DFT results

crystal & symmetry & functional & result \\
\hline
Ca$_2$Rh$_4$GeAs$_3$ & #115 & r2SCAN meta-GGA & unit cell volume 177.4 Å³; number of atoms in the cell 10 \\
K$_3$SnOF$_5$ & #4 & r2SCAN meta-GGA & volume of the unit cell 348.4 Å³; number of formula units Z 2; volume per atom 17.42 Å³ \\